Calculated properties

compound; symmetry; functional; result
RbCa4AsO3; P-6m2; PET-OMat-S (machine-learned potential); "volume of the unit cell 225.8 Å³; number of formula units Z 1"
CsCl-type RhFe; -; DFT-LDA; "unit cell volume 25.20 Å³; number of formula units Z 1"
SrCaSn2O6; Imm2; SevenNet-l3i5+D3(BJ) (machine-learned potential); "cell volume 263.0 Å³; number of formula units Z 2"
Ta6Te3S; No. 38; vdW-DF3-opt2; "cell volume V 432.0 Å³; number of formula units Z 2; volume per atom 21.60 Å³"
ordered Cs0.5K0.5NaTe; No. 99; HSE06 hybrid DFT; "cell volume 229.7 Å³; number of atoms in the cell 6; volume per atom 38.29 Å³"
ordered Mg0.25Cd0.5Hg0.25O; No. 65; HSE06 hybrid DFT; unit cell volume (16 atoms) 199.3 Å³
antifluorite K2PtCl6; -; PET-MAD-S 1.6 (machine-learned potential); cell volume (Z = 4) 942.4 Å³
MnSeO4; No. 63; r2SCAN meta-GGA; volume of the unit cell (Z = 4) 315.3 Å³